Formula, Space group, Functional, ∂Eg/∂p [meV/GPa], Calculated band gap volume deformation potential [eV], Calculated hydrostatic deformation potential of the lowest direct gap (dE/d ln V) [eV], Bulk modulus under hydrostatic loading [GPa]
PtBr3, R-3, r²SCAN+rVV10, -16.4, 0.39, -0.07, 23.6